DFT-r2SCAN predicts that Ba₂Ca₃Sn₄ in P2₁/c has a resistivity times mean free path along worst axis of 70.1 ×10⁻¹⁶ Ω m².

r²SCAN+rVV10 gives Sr₃Ca₄Bi₄ in Immm a resistivity times mean free path along worst axis of 624 ×10⁻¹⁶ Ω m² and a spin polarisation of current of 99 %.

DFT-r2SCAN predicts that Y₂Ni₃PdGa₄ in P4̄m2 has a resistivity times mean free path along worst axis of 25.6 ×10⁻¹⁶ Ω m².

DFT-r2SCAN predicts that Rh₂BiSb in P2₁/c has a resistivity times mean free path along worst axis of 22.3 ×10⁻¹⁶ Ω m².